Calculated properties

* CoRh3Sb8 (P1): r2SCAN density ρ 8.578 g/cm³, average nearest-neighbor distance 2.583 Å, lattice parameter a 6.550 Å, lattice parameter b 6.622 Å, length of lattice vector c 6.687 Å, average distance between Rh and its 6 nearest neighbours 2.641 Å
* Rb2MoI2Br4 (C2/m): r2SCAN+U+rVV10 separation of the two highest valence bands in the VBM spin channel 0.00 eV
* Sr2CaO3 (P-3m1), Ca vacancy, Δμ at the growth limit of lowest defect ΔHf: r2SCAN with HSE06 band edges defect formation energy at mid-gap 0.83 eV
* strontium tantalum oxynitride (Pmn21): r2SCAN average Bader volume per Sr atom 15.9 Å³, average Bader volume per Ta atom 9.3 Å³, average Bader volume per O atom 12.8 Å³, average Bader volume per N atom 14.7 Å³
* ZrRhZn (P-62m): r2SCAN average Bader volume per Zr atom 14.0 Å³, average Bader volume per Rh atom 21.2 Å³, average Bader volume per Zn atom 14.9 Å³
* AgScP2S6 (P-31c), Sc vacancy, Δμ at the growth limit of lowest defect ΔHf: r2SCAN+rVV10 with HSE06 band edges (remark: further charges may be stable) defect formation energy at mid-gap 1.13 eV
* MgAg6In (Amm2): r2SCAN average volume per atom 17.9 Å³ per atom
* In2GaBSbP3 (Pmm2): r2SCAN-L calculated bandgap energy 0.44 eV
* Sc2ZrIr3 (Cmmm): r2SCAN L* (CIELAB colour) 74, CIELAB a* 6, CIELAB yellow-blue coordinate b* 7, CIE 1976 a,b chroma 9
* AuCu4Sb (F-43m): PBEsol minimum optical phonon frequency ω_min at the Γ point (imaginary modes negative) 20.52 cm^-1
* Ag2Au5Al (Pbam): r2SCAN average Bader volume per Ag atom 15.3 Å³, average Bader volume per Au atom 20.0 Å³, average Bader volume per Al atom 6.7 Å³
* ScZrMoO6 (P42nm): r2SCAN+U and HSE06 static dielectric constant 77.7
* BiTeSe (C2/m): HSE06 with spin–orbit coupling largest principal value of the undoped σ/τ tensor at 300 K 0.0041 ×10¹⁸ per Ω m s, largest principal value of the undoped σ/τ tensor at 600 K 0.34 ×10¹⁸ per Ω m s, largest principal value of the undoped σ/τ tensor at 900 K 2.0 ×10¹⁸ per Ω m s, σ/τ (no doping, second principal direction, T = 300 K) 0.0024 ×10¹⁸ per Ω m s, σ/τ (no doping, second principal direction, T = 600 K) 0.23 ×10¹⁸ per Ω m s, σ/τ (no doping, second principal direction, T = 900 K) 1.4 ×10¹⁸ per Ω m s
* iridium oxide/silicon (111) interface: r2SCAN with HSE06 band edges (remark: this method failed its lab check) barrier height ΦBn 0.56 eV, barrier height ΦBp 0.55 eV
* monoclinic Bi2Te2O5(TeO3)2, (011) slab, O-terminated, with BiTeO, O and TeO beneath, from the bulk band edges: HSE06 surface ionization energy 6.29 eV
* SrCuZnGe2 (I-4m2): r2SCAN G-modulus 48.5 GPa, Young's modulus of elasticity 119 GPa, Poisson's ratio (μ) 0.23, density ρ 6.27 g/cm³, bulk modulus 72.8 GPa, universal anisotropic index 0.13